First-principles data

1. tetragonal Ba2SiAs4 in I-42d: r²SCAN+rVV10 net moment 0.00 μB/formula unit